Calculated properties

r²SCAN+rVV10 predicts that SrAl (R-3m) has a volume-normalised absorption cross-section of a small spherical particle in water over 400–700 nm of 31 μm²/μm³ and a volume-normalised absorption cross-section of a small spherical particle in water over 700–1350 nm of 7.4 μm²/μm³.
BLYP predicts that PtF3 (R-3c) has a N(E) within ~0.2 eV of E$_F$ of 0.795 states/eV per atom.
r²SCAN+D3(BJ) predicts that Al$_2$Ga$_2$Te$_3$S$_3$ (Cm, no. 8) has an atomic volume of 24.3 Å3/atom.
r2SCAN gives Sr3Ir4In4 (I-43m) an atomic volume of 24.6 Å3/atom.
PET-OMat-S (machine-learned potential) gives Zn$_4$SnSe$_5$ (Imm2, no. 44) an atomic volume of 26.1 Å3/atom.
r²SCAN+U+rVV10 predicts that NaHg2MnCl8 (P-1) has a heat of formation of -1.12 eV per atom.
HSE06 gives aluminum orthoarsenate (Cmcm, no. 63) a theoretical smallest direct gap of 5.073 eV.
PBEsol predicts that Ta5C2Ge2Sn (R3m) has a min. optical phonon freq. at Γ (imag. as negative) of -47.89 cm⁻¹.
r²SCAN with spin–orbit coupling gives AlPSe$_2$S$_2$ (P222, no. 16) a σ$_a$/τ (undoped, 900 K) of 9.4e-05 ×10¹⁸ per Ω m s, a conductivity-to-relaxation-time ratio (undoped, b direction, 900 K) of 6.3e-05 ×10¹⁸ per Ω m s and a σ$_c$/τ (undoped, 900 K) of 1.1e-05 ×10¹⁸ per Ω m s.
r2SCAN predicts that TiNi3Zn2 (P-3m1) has a shortest Ni–Zn bond length of 2.46 Å and a shortest Ti–Ni bond length of 2.47 Å.
PBEsol predicts that BiAlCd$_2$O$_6$ (R3, no. 146) has an atomic volume of 12.4 Å3/atom.
GW (G0W0@r²SCAN) predicts that Ca3GeN3 (R-3) has a theoretical minimum direct energy gap of 1.87 eV, a QP weight at the VBM of 0.75, a renormalisation factor Z at the conduction-band minimum of 0.78, a theoretical band-gap energy (incl. SOC) of 1.53 eV and a theoretical direct band gap with SOC of 1.87 eV.
r2SCAN gives Cu$_4$YP$_3$ (P4/nmm, no. 129) a G-modulus of 47.0 GPa, an elastic modulus of 125 GPa, a Poisson ratio (ν) of 0.33, a ρ of 6.20 g cm⁻³, a modulus of hydrostatic compression of 121 GPa and a universal elastic anisotropy index of 1.4.
r²SCAN+rVV10 predicts that AlNaFr$_2$As$_2$ (Ibam, no. 72) has a magnitude of C$_Q$(As) of 50.2 MHz and a highest zero-field quadrupole resonance frequency of the As nuclei of 25.4 MHz.
r2SCAN predicts that Y2InB2 (Cmmm) has an unscreened Drude plasma frequency ħω_p of 4.65 eV, a lowest principal unscreened plasma frequency of 2.51 eV, a lowest plasmon energy ħω_pl of 14.38 eV, a plasmonic figure of merit −ε′/ε″ at 633 nm of 0.22, a solar energy absorption of an opaque layer of 43 % and a daylight transmittance of a 10 nm film of 30 %.
r²SCAN+rVV10 predicts that C$_8$H$_{12}$ClN$_3$O (P-1, no. 2) has a magnitude of C$_Q$(Cl) of 6.30 MHz and a highest zero-field quadrupole resonance frequency of the Cl nuclei of 3.19 MHz.